[r²SCAN] YIrGa2 (Cmcm): unit cell volume (16 atoms) = 292.3 Å³
[r2SCAN+rVV10] Tl3AsTe3 (R3m): unit cell volume (hexagonal axes) = 709.8 Å³, number of formula units Z = 3
[r²SCAN] Be4FeGe (#216): unit cell volume = 209.1 Å³, number of atoms in the cell = 24
[MS-PBEl] c-hafnium(IV) nitride: cell volume (28 atoms) = 298.6 Å³
[r²SCAN] BaCa3Rh (Pm-3m): unit cell volume = 184.7 Å³, number of atoms in the cell = 5
[r2SCAN+U] CrV4O6 (C2/m): volume of the conventional unit cell = 227.7 Å³, number of formula units Z = 2
[SevenNet-l3i5 (machine-learned potential)] ScNbO4 (scandium niobate) (#115): volume of the conventional unit cell = 65.65 Å³, number of atoms in the cell = 6
[r²SCAN] Cu6MoO8 (#200): volume of the unit cell (Z = 1) = 161.8 Å³